Within r2SCAN, CaMn2GeN4 (space group Pc) is found to have a mass density of 5.11 g cm⁻³, an energy relative to the most stable decomposition products of 107 meV/atom, an E_coh per atom of 4.54 eV atom⁻¹ and a DOS at the Fermi level of 0.09 per eV per atom.

a-Te₈₉In₁₁ was studied in r2SCAN+rVV10 (remark: a learned potential made the glass), where its ρ equals 5.73 g cm⁻³.

Within r2SCAN+rVV10, Sc2Te3 (space group Fddd) is found to have a mass density of 5.29 g cm⁻³, an energy relative to the most stable decomposition products of -51 meV/atom and an E_coh per atom of 4.63 eV atom⁻¹. In the lab, Sc2Te3 (hexagonal) shows a density of 5.29 g/cm³ (298 K). In the lab, Sc2Te3 (phase not stated) shows a cohesive energy of 4.38 eV per atom (heats of formation).

Within r2SCAN+rVV10, a-Te₄₉Se₃₀Si₂₁ (remark: a learned potential made the glass) is found to have a ρ of 4.48 g cm⁻³.

ZrSnO₄ (space group No. 65) was studied in r2SCAN, where its mass density equals 6.037 g cm⁻³, its avg. NN distance rNN equals 2.077 Å, its lattice constant a equals 6.804 Å, its cell parameter along the b axis equals 6.872 Å, its c lattice constant equals 3.223 Å and its average distance from the Zr site to its 6 nearest neighbors equals 2.099 Å.

Within r2SCAN, Ti3O5 (space group Cmcm) is found to have a mass density of 4.02 g cm⁻³, an energy relative to the most stable decomposition products of 5 meV/atom and a DOS at the Fermi level of 0.33 per eV per atom. As measured, Ti3O5 (β) has a density of 4.29 g/cm³.

Within r2SCAN, Sr₃AlWN₅ (space group No. 2) is found to have a mass density of 5.36 g cm⁻³, an energy relative to the most stable decomposition products of 76 meV/atom and an E_coh per atom of 5.29 eV atom⁻¹.

Mg2B (space group Fm-3m) was studied in r2SCAN, where its mass density equals 2.04 g cm⁻³, its energy relative to the most stable decomposition products equals 415 meV/atom and its DOS at the Fermi level equals 0.51 per eV per atom.

a-Ge₃₃Te₃₀Sb₂₆S₁₁ was studied in r2SCAN+rVV10 (remark: a learned potential made the glass), where its ρ equals 5.41 g cm⁻³.

Ti₂NiRh₅ (space group No. 55) was studied in r2SCAN, where its mass density equals 10.25 g cm⁻³, its energy relative to the most stable decomposition products equals 3 meV/atom, its E_coh per atom equals 5.79 eV atom⁻¹ and its DOS at the Fermi level equals 0.69 per eV per atom.

Au5VO4 (space group I-4m2) was studied in r2SCAN+U, where its mass density equals 11.85 g cm⁻³, its energy relative to the most stable decomposition products equals 285 meV/atom and its DOS at the Fermi level equals 0.28 per eV per atom.

Within r2SCAN, Ge3Mo4N3 (space group P63/mcm) is found to have a mass density of 8.04 g cm⁻³, an E_coh per atom of 4.97 eV atom⁻¹ and a DOS at the Fermi level of 0.482 per eV per atom.

InCrFBrCl (space group No. 47) (SL with (m, n) = (3, 3)) was studied in r2SCAN, where its mass density equals 4.486 g cm⁻³, its avg. NN distance rNN equals 2.492 Å, its lattice constant a equals 3.960 Å, its cell parameter along the b axis equals 5.363 Å, its c lattice constant equals 15.75 Å and its average distance from Br to its 2 nearest neighbors equals 2.710 Å.

Within PBEsol, PbCd3Se2S2 (space group P1) (P1 order with 50% unlike pairs) is found to have a mass density of 6.027 g cm⁻³, an avg. NN distance rNN of 2.576 Å, a lattice constant a of 7.768 Å, a cell parameter along the b axis of 8.104 Å and a c lattice constant of 8.105 Å.

MgTi(BO₃)₂ (space group No. 148) was studied in r2SCAN, where its mass density equals 3.46 g cm⁻³, its energy relative to the most stable decomposition products equals 15 meV/atom and its E_coh per atom equals 6.50 eV atom⁻¹.

In₃C₂ (space group No. 166) was studied in r2SCAN, where its mass density equals 7.592 g cm⁻³, its avg. NN distance rNN equals 2.349 Å, its lattice constant a equals 3.469 Å, its c lattice constant equals 23.20 Å and its average distance from the C site to its 6 nearest neighbors equals 2.389 Å.